DFT results

- Mn2SrAs2 in Pnma: r²SCAN bulk modulus K 55 GPa
- ScPt2Sn in P63/mmc: GGA-PBEsol bulk modulus K 161 GPa
- ZnSrBaAs2 in Cmc21: PET-OMat-S (machine-learned potential) bulk modulus K 38 GPa
- MoPbO4 in I41/amd: r²SCAN bulk modulus K 70 GPa; vs expt.: MoPbO4 (I41/a): bulk modulus 70.71 GPa (298 K, adiabatic, Hill average from single-crystal elastic constants, ultrasonic pulse)
- Ga2AuCa8 in C2/m: r²SCAN bulk modulus K 28 GPa
- ZnGd2 in I4/mmm: r²SCAN bulk modulus K 49 GPa
- AlGa3Ir4Ca2 in P-4m2: r²SCAN bulk modulus K 132 GPa
- PdLaGe2Si in I4mm: MACE-MPA-0 (machine-learned potential) bulk modulus K 91 GPa